Simulation summary

[r²SCAN] orthorhombic lanthanum rhodium antimonide (LaRh3Sb) (Cmcm, No. 63): ρλ along the worst axis = 29.0 ×10⁻¹⁶ Ω m²
[r²SCAN] tetragonal lanthanum yttrium manganese silicide (LaYMn4Si4) (P4/mmm, No. 123), neutral silicon-on-manganese antisite defect, 30-atom supercell, referenced to the pure elements: E_form = 0.6 eV
[r²SCAN+rVV10] Se2F (P1): stiffness coefficient c45 = -3.0 GPa, stiffness coefficient c46 = 5.1 GPa, stiffness coefficient c56 = 4.4 GPa
[GGA-PBEsol] monoclinic intermetallic Sr2Ag3In (Cm, No. 8): lowest Γ-point phonon frequency excluding acoustic modes (imaginary reported as negative) = 62.08 cm^-1, electron-phonon mass enhancement parameter λ = 0.366, conduction-electron mean free path at 300 K = 6.043 nm
[r²SCAN] tetragonal intermetallic IrPt3 (P4/nmm, No. 129): shear elastic modulus = 86.5 GPa, tensile modulus = 236 GPa, ν = 0.37, ρ_calc = 21.5 g cm⁻³, K = 294 GPa, universal anisotropic index = 0.24
[r²SCAN] Y3Au (Pnma), (110) surface: work function = 3.4 eV
[r²SCAN] monoclinic intermetallic Mg7Zn5 (C2/m, No. 12): stiffness coefficient c46 = 2.9 GPa
[HSE] monoclinic ordered BeSn0.5Ge0.5PAs (C2, No. 5): E_f = -0.3 eV atom⁻¹